Calculated properties

| compound | symmetry | theory | result |
|---|---|---|---|
| FeRhAl2 | P4/nmm | r²SCAN+DMFT at 600 K with a fixed double counting | share of the density of states projected onto magnetic ions at the poorer gap edge in dynamical mean-field theory (0 if there is no gap or a wide band sets it) 0.00 % |
| Cmc21 BaMgF4(010) on Pca21 CoAsS(120) | - | r²SCAN+rVV10 with HSE06 band edges | hole barrier from BaMgF4 into CoAsS -4.74 eV; electron barrier from CoAsS into BaMgF4 2.94 eV |